Calculated properties

* glassy Si-Mg-O (cation ratio Si:Mg = 85:15): r2SCAN+rVV10 (remark: a learned potential made the glass) harmonic heat capacity at 100 K 0.270 J/g·K, harmonic heat capacity at 150 K 0.425 J/g·K, harmonic heat capacity at 200 K 0.555 J/g·K, harmonic heat capacity at 250 K 0.663 J/g·K, harmonic heat capacity at 300 K 0.753 J/g·K, harmonic heat capacity at 400 K 0.890 J/g·K